Computed values

compound; space group; method; elastic constant C12 [GPa]; elastic constant C44 [GPa]; largest spin moment on one atom [μB]; Poisson's ratio (Hill average)
ZnFe₃; Pm-3m, cubic; PBEsol; 132.1; 131.8; 2.282; 0.321